Computed values

DFT (r2SCAN) gives BMg2Pd4Pt2 (I4/mmm, tetragonal) a field gradient Vzz (B) of -0.57 ×10²¹ V/m², a field gradient's asymmetry (B) of 0.00, a quadrupole coupling size (B) of 0.557 MHz and a highest NQR line (B) of 0.279 MHz.
DFT (r2SCAN) predicts that CCo6Ti2 (Fm-3m, cubic) has a field gradient Vzz (Ti) of 0.00 ×10²¹ V/m², a field gradient Vzz (Co) of -0.14 ×10²¹ V/m², a field gradient's asymmetry (Co) of 0.00, a quadrupole coupling size (Co) of 1.41 MHz, a highest NQR line (Co) of 0.302 MHz and a field gradient Vzz (C) of 0.00 ×10²¹ V/m².
DFT (r2SCAN) predicts that PdV5W4 (P4/mmm, tetragonal) has a field gradient Vzz (Pd) of -4.61 ×10²¹ V/m², a field gradient's asymmetry (Pd) of 0.00, a quadrupole coupling size (Pd) of 73.6 MHz and a highest NQR line (Pd) of 22.1 MHz.
r²SCAN+rVV10 gives Tl2AgHg2Br8 (C2/m) a field gradient Vzz (Tl) of -2.58 ×10²¹ V/m² and a field gradient's asymmetry (Tl) of 0.92.
DFT (r2SCAN) gives Ir5RuV2 (Pbam, orthorhombic) a field gradient Vzz (V) of 0.08 ×10²¹ V/m², a field gradient's asymmetry (V) of 0.63, a quadrupole coupling size (V) of 0.104 MHz, a highest NQR line (V) of 0.021 MHz, a field gradient Vzz (Ru) of -2.15 ×10²¹ V/m² and a field gradient's asymmetry (Ru) of 0.24.
r²SCAN+U predicts that Cl6LiTl2U (P21/c, monoclinic) has a field gradient Vzz (Li) of -0.012 ×10²¹ V/m², a field gradient's asymmetry (Li) of 0.54, a quadrupole coupling size (Li) of 0.011 MHz, a highest NQR line (Li) of 0.006 MHz, a field gradient Vzz (Tl) of -3.59 ×10²¹ V/m² and a field gradient's asymmetry (Tl) of 0.41.
DFT (r2SCAN) predicts that Ca4Mg (C2/m) has a field gradient Vzz (Mg) of -0.09 ×10²¹ V/m², a field gradient's asymmetry (Mg) of 0.18, a quadrupole coupling size (Mg) of 0.450 MHz and a highest NQR line (Mg) of 0.134 MHz.
DFT (r2SCAN) predicts that Nb2MoRu (P4/mmm) has a field gradient Vzz (Nb) of 0.94 ×10²¹ V/m², a field gradient's asymmetry (Nb) of 0.56, a quadrupole coupling size (Nb) of 7.31 MHz, a highest NQR line (Nb) of 1.19 MHz, a field gradient Vzz (Mo) of -6.28 ×10²¹ V/m² and a field gradient's asymmetry (Mo) of 0.00.
DFT (r2SCAN) gives F6K2PdRb (P21/c, monoclinic) a field gradient Vzz (Rb) of 2.73 ×10²¹ V/m², a field gradient's asymmetry (Rb) of 0.89, a quadrupole coupling size (Rb) of 8.81 MHz, a highest NQR line (Rb) of 4.95 MHz, a field gradient Vzz (K) of 2.17 ×10²¹ V/m² and a field gradient's asymmetry (K) of 0.57.
DFT (r2SCAN) predicts that BiMg3Pt12 (P4/mmm, tetragonal) has a field gradient Vzz (Bi) of 20.6 ×10²¹ V/m², a field gradient's asymmetry (Bi) of 0.00, a quadrupole coupling size (Bi) of 210 MHz and a highest NQR line (Bi) of 35.0 MHz.
DFT (r2SCAN) gives PtRh (I41/amd, tetragonal) a field gradient Vzz (Rh) of 0.77 ×10²¹ V/m² and a field gradient's asymmetry (Rh) of 0.00.
r²SCAN+rVV10 gives LiOTl (Pmmn, orthorhombic) a field gradient Vzz (O) of -1.85 ×10²¹ V/m², a field gradient's asymmetry (O) of 0.44, a quadrupole coupling size (O) of 1.15 MHz and a highest NQR line (O) of 0.332 MHz.
r²SCAN+rVV10 predicts that RbAgHCl3 (C2/m) has a field gradient Vzz (H) of 2.03 ×10²¹ V/m², a field gradient's asymmetry (H) of 0.04, a quadrupole coupling size (H) of 0.141 MHz and a highest NQR line (H) of 0.107 MHz.
DFT (r2SCAN) predicts that Li2S2Zn (P3m1, trigonal) has a field gradient Vzz (Zn) of -1.24 ×10²¹ V/m², a field gradient's asymmetry (Zn) of 0.00, a quadrupole coupling size (Zn) of 3.66 MHz and a highest NQR line (Zn) of 1.10 MHz.
r²SCAN+rVV10 gives CsGeSSe2Tl (P-1, triclinic) a field gradient Vzz (Cs) of 5.19 ×10²¹ V/m², a field gradient's asymmetry (Cs) of 0.01, a quadrupole coupling size (Cs) of 0.431 MHz, a highest NQR line (Cs) of 0.092 MHz, a field gradient Vzz (Tl) of -12.6 ×10²¹ V/m² and a field gradient's asymmetry (Tl) of 0.69.
r²SCAN+rVV10 predicts that SrCeP2 (R-3m) has a field gradient Vzz (Sr) of -2.30 ×10²¹ V/m², a field gradient's asymmetry (Sr) of 0.00, a quadrupole coupling size (Sr) of 17.0 MHz, a highest NQR line (Sr) of 2.83 MHz, a field gradient Vzz (Ce) of 5.89 ×10²¹ V/m² and a field gradient's asymmetry (Ce) of 0.00.